Simulation summary

We ran r2SCAN+rVV10 on melt-quenched amorphous Al0.57Si0.36Ca0.07O1.645 (remark: a learned potential made the glass) and found that its mass density (ρ) is 2.70 g/cm^3.

We ran r²SCAN on Zn2Au4AgSi (R-3m, no. 166) and found that its heat of formation is -0.04 eV atom⁻¹.

When MgHf2Rh4Sn (R-3m) is calculated with r²SCAN, the real dielectric function ε_1(633 nm) is 2.5 and the optical dielectric constant (imaginary part, 633 nm) is 15.

We ran HSE on a neutral C(i) center in Cu4La3P4 (Immm, no. 71) (supercell size: 33 atoms, reference: pure elements) (remark: doubtful: it includes the strain energy of another functional's geometry) and found that its formation enthalpy is 2.71 eV.